Calculated properties

CoMnSe2 in Pmc21 by r²SCAN+rVV10 => volume of the unit cell (Z = 2) 182.0 Å³
Ba2ScTaO6 in P4/mmm by r2SCAN meta-GGA => volume of the unit cell 140.1 Å³, number of atoms in the cell 10
tetragonal HoAlGeO in P4/nmm, no. 129 by r2SCAN meta-GGA => volume of the unit cell (Z = 2) 139.5 Å³
YInTe2 in R-3m by rev-vdW-DF2 => volume of the unit cell (hexagonal axes, 12 atoms) 400.7 Å³, volume per atom 33.39 Å³
PtSi2P4 in P-3 by r²SCAN+rVV10 => volume of the unit cell 517.7 Å³, number of formula units Z 4, volume per atom 18.49 Å³
trigonal PbSi5C4Ge2 in P3m1, no. 156 by LAK => volume of the unit cell (12 atoms) 183.9 Å³
hexagonal La7Ni5In6Ge3 in P-6, no. 174 by r2SCAN meta-GGA => volume of the unit cell (21 atoms) 487.4 Å³, volume per atom 23.21 Å³
trigonal SiGe in P3m1, no. 156 by PET-OMat-S (machine-learned potential) => volume of the unit cell 219.6 Å³, number of formula units Z 5
Zn2PbN in P63/mmc by r2SCAN meta-GGA => volume of the unit cell (8 atoms) 130.4 Å³, volume per atom 16.30 Å³
orthorhombic BiSbV2O8 in Pnc2, no. 30 by HSE06 hybrid DFT => volume of the unit cell 321.3 Å³, number of atoms in the cell 24
triclinic In31Bi29O in P1, no. 1 by r²SCAN+rVV10 => volume of the unit cell 1835 Å³, number of formula units Z 1
hexagonal Cs3GdSe3 in P63/m, no. 176 by r²SCAN+rVV10 => volume of the unit cell 700.1 Å³, number of formula units Z 2